Calculated properties

- Tl₂MoF₆ (I4/mmm, #139): r2SCAN+U (remark: the magnetic order is undecided) maximum local magnetic moment 1.09 μB, μ_0M 0.14 T, energy of the lowest non-ferromagnetic order relative to the ferromagnetic state -0.3 meV per magnetic atom
- USc₂Rh₅B₂ (P4/mbm, #127): r2SCAN (remark: the magnetic order is undecided) maximum local magnetic moment 1.62 μB, μ_0M 0.14 T, magnitude of the spin polarisation P at the Fermi energy 40 %, energy of the lowest non-ferromagnetic order relative to the ferromagnetic state 3 meV per magnetic atom
- SrNiHf₂O₆ (C2/m, #12): r2SCAN+U (remark: the magnetic order is undecided) maximum local magnetic moment 1.69 μB, μ_0M 0.15 T, energy of the lowest non-ferromagnetic order relative to the ferromagnetic state 0.0 meV per magnetic atom
- La₄NiMn₃O₁₂ (P1̄, #2): r2SCAN+rVV10 maximum local magnetic moment 3.35 μB, μ_0M 0.65 T, magnitude of the spin polarisation P at the Fermi energy 100 %, energy of the lowest non-ferromagnetic order relative to the ferromagnetic state 17 meV per magnetic atom
- MnRuRhGe (P4/nmm): r2SCAN maximum local magnetic moment 3.62 μB, μ_0M 0.88 T, magnitude of the spin polarisation P at the Fermi energy 90 %, energy of the lowest non-ferromagnetic order relative to the ferromagnetic state 9 meV per magnetic atom
- VReBr₆ (P31m, #157): r2SCAN+U+rVV10 maximum local magnetic moment 2.31 μB, μ_0M 0.00 T, energy of the lowest non-ferromagnetic order relative to the ferromagnetic state -139 meV per magnetic atom
- KTiO2 (R-3m): PBE maximum local magnetic moment 0.65 μB, μ_0M 0.00 T, magnitude of the spin polarisation P at the Fermi energy 0.0 %, energy of the lowest non-ferromagnetic order relative to the ferromagnetic state -4 meV per magnetic atom
- MnAcO3 (Pm-3m): r2SCAN maximum local magnetic moment 3.39 μB, μ_0M 0.75 T, magnitude of the spin polarisation P at the Fermi energy 100 %, energy of the lowest non-ferromagnetic order relative to the ferromagnetic state 107 meV per magnetic atom
- Ba₂CoNbO₆ (C2/m, #12): r2SCAN+U maximum local magnetic moment 3.01 μB, μ_0M 0.00 T, energy of the lowest non-ferromagnetic order relative to the ferromagnetic state -3 meV per magnetic atom
- Ba₂FeRuO₆ (P6₃mc, #186): r2SCAN maximum local magnetic moment 3.68 μB, μ_0M 0.17 T, energy of the lowest non-ferromagnetic order relative to the ferromagnetic state -133.8 meV per magnetic atom
- Pb₄Mn₃AlO₄(BO₃)₄ (P1̄, #2): r2SCAN+U maximum local magnetic moment 3.32 μB, μ_0M 0.40 T, energy of the lowest non-ferromagnetic order relative to the ferromagnetic state 3 meV per magnetic atom
- FeGa₂Ge (P4₂/mnm, #136): r2SCAN+rVV10 maximum local magnetic moment 1.09 μB, μ_0M 0.18 T, magnitude of the spin polarisation P at the Fermi energy 84 %, energy of the lowest non-ferromagnetic order relative to the ferromagnetic state 20 meV per magnetic atom
- Rb3NiPd2F9 (P-3m1): PBE+U maximum local magnetic moment 1.72 μB, μ_0M 0.00 T, energy of the lowest non-ferromagnetic order relative to the ferromagnetic state -119 meV per magnetic atom
- WNiIr₂ (Cmcm, #63): r2SCAN maximum local magnetic moment 0.44 μB, μ_0M 0.16 T, magnitude of the spin polarisation P at the Fermi energy 26 %, energy of the lowest non-ferromagnetic order relative to the ferromagnetic state 11 meV per magnetic atom
- Ta4MnFeB4 (P4/mnc): r2SCAN maximum local magnetic moment 2.16 μB, μ_0M 0.00 T, magnitude of the spin polarisation P at the Fermi energy 0.0 %, energy of the lowest non-ferromagnetic order relative to the ferromagnetic state -29.2 meV per magnetic atom
- LiFePdF₆ (P312, #149): r2SCAN+U maximum local magnetic moment 4.09 μB, μ_0M 0.00 T, energy of the lowest non-ferromagnetic order relative to the ferromagnetic state -2 meV per magnetic atom
- Na₂Co₂Si₂O₇ (C2, #5): r2SCAN maximum local magnetic moment 2.43 μB, μ_0M 0.00 T, energy of the lowest non-ferromagnetic order relative to the ferromagnetic state -10.8 meV per magnetic atom
- ThV₂O₆ (C2/m, #12): r2SCAN maximum local magnetic moment 0.77 μB, μ_0M 0.00 T, energy of the lowest non-ferromagnetic order relative to the ferromagnetic state -6.1 meV per magnetic atom
- NiAs-type manganese(II) selenide: HSE06 maximum local magnetic moment 4.47 μB, μ_0M 0.00 T, energy of the lowest non-ferromagnetic order relative to the ferromagnetic state -123 meV per magnetic atom
- BaFeSi2O6 (P-1): r2SCAN+U maximum local magnetic moment 3.44 μB, μ_0M 0.00 T, energy of the lowest non-ferromagnetic order relative to the ferromagnetic state -29 meV per magnetic atom
- Mn₅Fe₂S₈ (P4̄2m, #111): r2SCAN+rVV10 maximum local magnetic moment 4.14 μB, μ_0M 0.56 T, energy of the lowest non-ferromagnetic order relative to the ferromagnetic state -320.9 meV per magnetic atom
- Ni₂FeOF₅ (Pca2₁, #29): r2SCAN+U maximum local magnetic moment 3.85 μB
- Na₃PbF₆ (P2₁/c, #14): r2SCAN maximum local magnetic moment 0.17 μB, μ_0M 0.00 T, energy of the lowest non-ferromagnetic order relative to the ferromagnetic state -2 meV per magnetic atom
- LiTi₂V₂O₆ (C2/m, #12): r2SCAN maximum local magnetic moment 1.86 μB, μ_0M 0.00 T, energy of the lowest non-ferromagnetic order relative to the ferromagnetic state -223.8 meV per magnetic atom